With r²SCAN, we obtain for B₁₀Dy₃Ni₁₉ (C2/m, no. 12) a Dy 5d partial density of states at the Fermi level per eV per Dy atom of 0.32, a Ni 3d partial density of states at the Fermi level per eV per Ni atom of 0.60 and a B 2p partial density of states at the Fermi level per eV per B atom of 0.28.
With r²SCAN, we obtain for Ca2Pt2Ge (Fdd2) a Ca 3d partial density of states at the Fermi level per eV per Ca atom of 0.23, a Pt 5d partial density of states at the Fermi level per eV per Pt atom of 0.15, a Ge 4s partial density of states at the Fermi level per eV per Ge atom of 0.042 and a Ge 4p partial density of states at the Fermi level per eV per Ge atom of 0.39.
With r²SCAN, we obtain for Sc6MgPd5 (Immm) a Sc 3d partial density of states at the Fermi level per eV per Sc atom of 0.79 and a Pd 4d partial density of states at the Fermi level per eV per Pd atom of 0.19.
Calculations on Br₈Mn₃Na (C2/m, no. 12) with r2SCAN+U+rVV10 yield a Mn 3d partial density of states at the Fermi level per eV per Mn atom of 0.43 and a Br 4p partial density of states at the Fermi level per eV per Br atom of 0.56.
With r²SCAN, we obtain for ScRuB4 (Pbam) a Sc 3d partial density of states at the Fermi level per eV per Sc atom of 0.19, a Ru 4d partial density of states at the Fermi level per eV per Ru atom of 0.41 and a B 2p partial density of states at the Fermi level per eV per B atom of 0.079.
Calculations on ScCuAuAl (F-43m) with r²SCAN yield a Sc 3d partial density of states at the Fermi level per eV per Sc atom of 0.71, a Cu 3d partial density of states at the Fermi level per eV per Cu atom of 0.12, an Au 5d partial density of states at the Fermi level per eV per Au atom of 0.090 and an Al 3p partial density of states at the Fermi level per eV per Al atom of 0.35.
With r²SCAN, we obtain for Zr7Co3 (P63mc) a Zr 4d partial density of states at the Fermi level per eV per Zr atom of 0.81 and a Co 3d partial density of states at the Fermi level per eV per Co atom of 0.50.
With r²SCAN, we obtain for CrPt₅Sb (P4/mmm, no. 123) a Cr 3d partial density of states at the Fermi level per eV per Cr atom of 2.34, a Pt 5d partial density of states at the Fermi level per eV per Pt atom of 0.51, a Sb 5s partial density of states at the Fermi level per eV per Sb atom of 0.052 and a Sb 5p partial density of states at the Fermi level per eV per Sb atom of 0.20.
Calculations on SrIrInSn (R3m) with r²SCAN yield a Sr 4d partial density of states at the Fermi level per eV per Sr atom of 0.36, an Ir 5d partial density of states at the Fermi level per eV per Ir atom of 0.51, an In 5s partial density of states at the Fermi level per eV per In atom of 0.038, an In 5p partial density of states at the Fermi level per eV per In atom of 0.40, a Sn 5s partial density of states at the Fermi level per eV per Sn atom of 0.044 and a Sn 5p partial density of states at the Fermi level per eV per Sn atom of 0.37.
With r²SCAN, we obtain for PuS₄Sc₃ (R3̄m, no. 166) a Sc 3d partial density of states at the Fermi level per eV per Sc atom of 0.82, a Pu 6d partial density of states at the Fermi level per eV per Pu atom of 0.22, a Pu 5f partial density of states at the Fermi level per eV per Pu atom of 2.44 and a S 3p partial density of states at the Fermi level per eV per S atom of 0.064.
Calculations on Mn₂Pt₃Ta (P4/mmm, no. 123) with r²SCAN yield a Ta 5d partial density of states at the Fermi level per eV per Ta atom of 0.60, a Mn 3d partial density of states at the Fermi level per eV per Mn atom of 0.083 and a Pt 5d partial density of states at the Fermi level per eV per Pt atom of 0.12.
Calculations on Ni3GeS (Pmc21) with r²SCAN yield a Ni 3d partial density of states at the Fermi level per eV per Ni atom of 0.53, a Ge 4s partial density of states at the Fermi level per eV per Ge atom of 0.044, a Ge 4p partial density of states at the Fermi level per eV per Ge atom of 0.27 and a S 3p partial density of states at the Fermi level per eV per S atom of 0.41.